formula  symmetry  functional  Fröhlich α (holes)  hole polaron stabilization energy [meV]  h⁺ polaron eff. mass [mₑ]  average longitudinal optical (LO) phonon energy [meV]
Bi2ZrO5  Pnma, #62  r2SCAN  2.06  110  1.0  52